Computed values

ScOCl (scandium oxychloride) [No. 166] | HSE06 | calculated electronic band gap 5.1 eV
KGdS2 [R-3m] | r2SCAN | bulk modulus 46 GPa
Cs2SnI6 [Fm-3m] | r²SCAN+rVV10 | density ρ 4.86 g/cc | cohesion energy 2.61 eV/atom
Ge3S2Se [No. 164] | PBEsol | Hill shear modulus 52.31 GPa | E_VRH 126.0 GPa | C11 136.9 GPa | C12 28.93 GPa | C13 47.77 GPa | C33 116.6 GPa